DFT-LDA predicts that SnGe2Sb2Te6 (R3m) (under 2 GPa pressure) has a DOS near EF (about ±0.4 eV) of 0.274 states/eV per atom. hybrid DFT (HSE06) predicts that CaMnRuSi2 (I-4m2) has a DOS near EF (about ±0.4 eV) of 0.328 states/eV per atom, a DOS spin polarization near EF of -14.52 % and a maximum local spin moment of 3.689 μ_B. DFT-LDA predicts that Sc substituting for Mn in hexagonal Mn3Ge (P63/mmc) (1 in 18) has a DOS near EF (about ±0.4 eV) of 1.310 states/eV per atom, a DOS spin polarization near EF of 12.06 %, a total spin magnetic moment of the cell of 31.07 μ_B and a maximum local spin moment of 1.915 μ_B. DFT (PBEsol) gives Hf2C (Fd-3m) a DOS near EF (about ±0.4 eV) of 0.382 states/eV per atom. r2SCAN+rVV10 gives a neutral Al-on-Ru antisite in MnRuNiAl (F-43m) (32-atom cell) a DOS near EF (about ±0.4 eV) of 0.423 states/eV per atom, a DOS spin polarization near EF of 71.38 %, a total spin magnetic moment of the cell of 33.06 μ_B and a maximum local spin moment of 3.539 μ_B. sX-LDA predicts that AuAg2Sn3 (P63/mmc) has a DOS near EF (about ±0.4 eV) of 0.324 states/eV per atom. hybrid DFT (HSE06) predicts that Cd3HgSn4S4 (Cm) (uniaxial [001] strain of +2%) has a DOS near EF (about ±0.4 eV) of 0.154 states/eV per atom, a strain energy per atom of 0.856 meV/atom and a tension-positive uniaxial stress of 0.492 GPa. DFT (r2SCAN) predicts that a Si_Al center (site 1 of 3) in La2PdCu3Al4 (P-4m2) (1 out of 16) has a DOS near EF (about ±0.4 eV) of 0.590 states/eV per atom. DFT (r2SCAN) gives Mn4Ir2Rh4Pt2Al3Ga (Fmm2) a DOS near EF (about ±0.4 eV) of 0.219 states/eV per atom, a DOS spin polarization near EF of 51.59 % and a maximum local spin moment of 3.865 μ_B. rVV10 predicts that a Sc_Ta center in 2H-TaSe2 (P63/mmc) (1 out of 8) (remark: doubtful: the cell isn't fully relaxed) has a DOS near EF (about ±0.4 eV) of 0.571 states/eV per atom. vdW-DF predicts that ordered W0.75Mo0.25 (R-3m) has a DOS near EF (about ±0.4 eV) of 0.535 states/eV per atom. MS0 predicts that ScPdSi (Pnma) has a DOS near EF (about ±0.4 eV) of 0.478 states/eV per atom. DFT (PBEsol) predicts that Ga3Al5N7As (R3m) has a DOS near EF (about ±0.4 eV) of 0.137 states/eV per atom. DFT (r2SCAN) predicts that a V_Cu^0 center in CaY2Cu6 (P6/mmm) (supercell of 27 atoms) has a DOS near EF (about ±0.4 eV) of 0.562 states/eV per atom. DFT (PBEsol) predicts that a Pd_P^0 center in MgPd3P (P-1) (supercell of 30 atoms) has a DOS near EF (about ±0.4 eV) of 0.410 states/eV per atom. DFT-LDA gives W substituting for Ti in TiCuAl4 (I4/mmm) (1 in 4) a DOS near EF (about ±0.4 eV) of 0.606 states/eV per atom.